With PBE0, we obtain for HfSiC2 (space group R3m) a unit cell volume (hexagonal axes) of 156.3 Å³ and a number of atoms in the cell of 12.

Calculations on Ba2TiNbO6 (barium titanium niobium oxide) (space group Fm-3m) with PBEsol yield a unit cell volume (Z = 4) of 523.6 Å³.

Calculations on ZnCd3SSe2Te (space group Amm2) with PET-OMAD-S (machine-learned potential) yield a unit cell volume of 434.4 Å³ and a number of formula units Z of 2.

With r2SCAN+rVV10, we obtain for HfAsPS2 (space group R3m) a unit cell volume (hexagonal axes, 15 atoms) of 348.9 Å³ and a volume per atom of 23.26 Å³.

Calculations on BaPd2Ga intermetallic (space group Pmmn) with r2SCAN+rVV10 yield a unit cell volume (Z = 2) of 185.4 Å³ and a volume per atom of 23.17 Å³.

Calculations on caesium tetrachlorogallate (space group I41/a) with r2SCAN+rVV10 yield a unit cell volume (24 atoms) of 790.1 Å³.

With vdW-DF-cx, we obtain for matlockite-type lanthanum oxide chloride a unit cell volume (Z = 2) of 114.2 Å³ and a volume per atom of 19.03 Å³.

With HSE06, we obtain for La2Ru3Pt intermetallic (space group R-3m) a unit cell volume (hexagonal axes, Z = 3) of 340.9 Å³ and a volume per atom of 18.94 Å³.

With r2SCAN, we obtain for Ti4FeNi3 (space group P4/mmm) a unit cell volume (Z = 1) of 105.6 Å³.

With PBE, we obtain for YLuNb2O8 (yttrium lutetium niobium oxide) (space group P1) a unit cell volume (Z = 1) of 144.3 Å³.

Calculations on In5N3As2 (space group R3m) with MACE-MPA-0 (machine-learned potential) yield a unit cell volume (hexagonal axes) of 628.3 Å³ and a number of formula units Z of 3.

With SCAN+rVV10, we obtain for CdHg3Te4 (cadmium mercury telluride) (space group I-42m) a unit cell volume of 542.9 Å³ and a number of formula units Z of 2.

Calculations on C2H7CmO8S (space group P-1) with r2SCAN+rVV10 yield a unit cell volume of 352.6 Å³, a number of atoms in the cell of 38 and a volume per atom of 9.280 Å³.

Calculations on InGaN2 (space group P-4m2) with PET-OMAD-S (machine-learned potential) yield a unit cell volume of 53.38 Å³ and a number of formula units Z of 1.

With PBE, we obtain for PdPt5 intermetallic (space group P-6m2) a unit cell volume of 93.91 Å³, a number of formula units Z of 1 and a volume per atom of 15.65 Å³.

Calculations on thortveitite-type Cd2As2O7 (space group C2/m) with PET-MAD-S 1.6 (machine-learned potential) yield a unit cell volume of 302.0 Å³ and a number of formula units Z of 2.

Calculations on Hf2MnIr intermetallic (space group I4/mmm) with MACE-MPA-0 (machine-learned potential) yield a unit cell volume (8 atoms) of 133.8 Å³ and a volume per atom of 16.72 Å³.

Calculations on ZnAlON (space group Pmn21) with r2SCAN yield a unit cell volume (8 atoms) of 91.28 Å³.

With PET-OMat-S (machine-learned potential), we obtain for Fe6Ir2RhAu3 intermetallic (space group C2/m) a unit cell volume of 340.0 Å³ and a number of formula units Z of 2.

Calculations on PbCrF6 (space group R-3m) with r2SCAN yield a unit cell volume (hexagonal axes, 24 atoms) of 306.9 Å³.

With r2SCAN+SOC, we obtain for W2CSi (space group Pmn21) a unit cell volume (8 atoms) of 103.4 Å³ and a volume per atom of 12.93 Å³.

With PBE, we obtain for B5P2As2Sb (space group I-4m2) a unit cell volume of 277.3 Å³ and a number of atoms in the cell of 20.

With r2SCAN+rVV10, we obtain for CsAuS3 (cesium gold sulfide) (space group C2/m) a unit cell volume (20 atoms) of 600.0 Å³ and a volume per atom of 30.00 Å³.

With r2SCAN, we obtain for LuThAu2 intermetallic (space group Amm2) a unit cell volume (Z = 2) of 196.1 Å³.